* ordered Hf0.5Ti0.5Sn (space group No. 123): PBEsol wavenumber of the lowest-lying optical phonon at the Brillouin zone centre (negative if imaginary) 98.12 cm^-1
* HfPdPt6 (space group No. 123): r²SCAN optical reflectivity R at 450 nm 63 %, optical reflectivity R at 550 nm 62 %, optical reflectivity R at 633 nm 54 %, optical reflectivity R at 650 nm 54 %
* KRhSe2 (space group R-3m): vdW-DF3-opt2 atomic volume 23 A^3/atom
* YZn2 (space group No. 227): r²SCAN wavelength of the reflectance dip 410 nm, reflectivity at the dip 33 %